Within r²SCAN, orthorhombic AsP4Sc5 in Immm is found to have a unit cell volume of 382.8 Å³ and a number of formula units Z of 2.
Within r2SCAN+U, tetragonal copper ferrite (CuFe2O4) in P4_122 is found to have a cell volume of 296.2 Å³ and a number of formula units Z of 4.
Within r²SCAN, hexagonal GeP2Zr6 in P-62m is found to have a unit-cell volume of 173.2 Å³ and a number of formula units Z of 1.
Within rev-vdW-DF2, tetragonal CdO3PbZn in P4mm is found to have a unit cell volume of 196.7 Å³ and a number of formula units Z of 2.
orthorhombic CsRb5Te3 in Pnma was studied in HSEsol, where its volume of the conventional unit cell (Z = 4) equals 1643 Å³.
NbV5C4 in P4/m was studied in GFN1-xTB (tight binding) (remark: doubtful: it relaxed to a cell whose proportions differ from the given one's by over 8%), where its unit-cell volume equals 89.57 Å³ and its number of atoms in the cell equals 10.
layered LiO2Rh was studied in MACE-MPA-0 (machine-learned potential), where its volume of the conventional unit cell (hexagonal axes, Z = 3) equals 117.4 Å³.
CoMnSc2O6 in P31m was studied in r2SCAN+U, where its cell volume equals 325.2 Å³ and its number of formula units Z equals 3.
orthorhombic CGe3Si2Sn2 in Pmm2 was studied in HSE, where its volume of the conventional unit cell (8 atoms) equals 170.3 Å³ and its volume per atom equals 21.28 Å³.
Within r²SCAN, monoclinic CdHg3Se2Te2 in Cm is found to have a conventional cell volume (16 atoms) of 518.7 Å³.
Ta4Ge3Sn in R3m was studied in HSE, where its volume of the conventional unit cell (hexagonal axes) equals 464.4 Å³ and its number of formula units Z equals 3.
orthorhombic CaInNO in Pca2_1 was studied in SevenNet-l3i5 (machine-learned potential), where its conventional cell volume equals 273.5 Å³ and its number of formula units Z equals 4.
orthorhombic CdFHO in Pmn2_1 was studied in GGA-PBEsol, where its unit-cell volume equals 91.00 Å³ and its number of formula units Z equals 2.
tetragonal Pd8Te in I4/mmm was studied in PET-MAD-S 1.6 (machine-learned potential), where its volume of the unit cell (Z = 2) equals 279.7 Å³.
Within HSE, monoclinic Lu8O16Sr3Zn in Pm is found to have a unit-cell volume of 382.2 Å³, a number of formula units Z of 1 and a volume per atom of 13.65 Å³.
monoclinic Ga2In2SSe3 in Pm was studied in HSE06+D3(BJ), where its unit cell volume equals 200.2 Å³, its number of formula units Z equals 1 and its volume per atom equals 25.03 Å³.
ScBiTe3 in R3m was studied in rVV10, where its conventional cell volume (hexagonal axes, Z = 3) equals 498.0 Å³ and its volume per atom equals 33.20 Å³.
orthorhombic MoSiV2 in Ama2 was studied in LDA, where its unit cell volume (16 atoms) equals 206.7 Å³.
orthorhombic BaCaO4Sn in Cmc2_1 was studied in GAM, where its unit cell volume (Z = 4) equals 444.6 Å³ and its volume per atom equals 15.88 Å³.
Within GGA-PBEsol, trigonal Hg2Pb3S8Zn3 in P3m1 is found to have a volume of the unit cell (Z = 1) of 408.7 Å³ and a volume per atom of 25.54 Å³.
tetragonal BCa2N2 in I4/mmm was studied in r²SCAN, where its volume of the conventional unit cell equals 137.5 Å³, its number of atoms in the cell equals 10 and its volume per atom equals 13.75 Å³.
Within r²SCAN, monoclinic GeSi in P2_1 is found to have a unit cell volume of 683.5 Å³ and a number of atoms in the cell of 32.
cubic Li5Mn4Ni3Sn4 in P-43m was studied in r²SCAN, where its conventional cell volume (16 atoms) equals 236.5 Å³.
Within Stillinger-Weber (force field), monoclinic Cd2Hg3S2Te6Zn3 in C2 is found to have a unit-cell volume of 936.7 Å³ and a number of atoms in the cell of 32.
orthorhombic Co4Ga5Ni2Pa3 in Immm was studied in r²SCAN, where its unit-cell volume (Z = 2) equals 425.6 Å³.
Within r²SCAN, tetragonal Cu2O2Zn in I4/mmm is found to have a conventional cell volume (Z = 4) of 355.6 Å³.
Within r²SCAN, tetragonal Ga6LaPd in P4/mmm is found to have a unit cell volume of 151.9 Å³ and a number of formula units Z of 1.
Within GGA-PBEsol, TaNbC2 in C2/m is found to have a unit cell volume of 175.5 Å³, a number of formula units Z of 4 and a volume per atom of 10.97 Å³.
Within r²SCAN, LiIn2AlCl6 in Fm-3m is found to have a volume of the conventional unit cell (Z = 4) of 927.4 Å³.
CdSb-type zinc monoarsenide was studied in LDA, where its unit-cell volume equals 294.4 Å³ and its number of formula units Z equals 8.
Within r2SCAN+rVV10, Rb2SrU2S7 in I4/mmm is found to have a conventional cell volume (24 atoms) of 710.9 Å³ and a volume per atom of 29.62 Å³.
Within r2SCAN+D3(BJ), rhombohedral STeW in R3m is found to have a unit cell volume (hexagonal axes) of 388.2 Å³ and a number of atoms in the cell of 18.